Simulation summary

1. anti-ThCr2Si2-type Gd₂BiO₂: DFT (r2SCAN) unit-cell volume 208.4 Å³, number of atoms in the cell 10
2. TiTaN₃ (C2/m): DFT (r2SCAN) cell volume V (20 atoms) 271.4 Å³, volume per atom 13.57 Å³
3. Na3PmDy2Te6 (C2/m): r2SCAN+rVV10 cell volume V (Z = 2) 754.1 Å³
4. Ti₅S₄ (I4/m): SOGGA cell volume (18 atoms) 282.4 Å³
5. SnO₂ (I4/m): MACE-MPA-0 (machine-learned potential) unit cell volume (Z = 8) 374.2 Å³
6. ZrMoCN (P3m1): vdW-DF-cx unit-cell volume (4 atoms) 45.79 Å³
7. Heusler Ru₂HfSn: LAK unit-cell volume 272.6 Å³, number of atoms in the cell 16
8. Ni₂₃RuO₂₄ (P3̄m1): r2SCAN+U unit cell volume (Z = 1) 442.1 Å³
9. AuAg (P-6m2): DFT (PBE) volume of the unit cell 35.95 Å³, number of atoms in the cell 2
10. KMg₂Mn₂As₃ (P4mm): DFT (r2SCAN) volume of the conventional unit cell 190.5 Å³, number of atoms in the cell 8, volume per atom 23.81 Å³
11. W₃MoS₄O₄ (Cm): PET-MAD-S 1.6+D3(BJ) (machine-learned potential) unit cell volume 356.8 Å³, number of formula units Z 2
12. CmHfTa₃C₅ (R3m): hybrid DFT (HSE06) volume of the unit cell (hexagonal axes) 366.3 Å³, number of atoms in the cell 30